First-principles data

the study of adsorption in BEEF-vdW (on RPBE's structures) predicts that the (114) surface of MgPd2Sn [I4/mmm] (slab: large) has a BEEF-vdW ensemble spread of the H* binding energy of 0.08 eV, a BEEF-vdW uncertainty in the adsorption energy of CO of 0.11 eV and a σ<sub>BEEF</sub>-vdW(ΔE<sub>ads</sub>(H) − ΔE<sub>ads</sub>(CO)) of 0.07 eV.